Q: What does DFT (r2SCAN) give for ZrNi4Zn in F-43m?
A: The average on-site harmonic force constant for zirconium is 148 N/m, the average on-site harmonic force constant for nickel is 171 N/m and the average on-site harmonic force constant for zinc is 74 N/m.

Task: estimate the r2SCAN with HSE06 band edges result for Y2Au/GaAs (110) (remark: this method failed its lab check).
Answer: n-type Schottky barrier 0.44 eV and p-type Schottky barrier 0.79 eV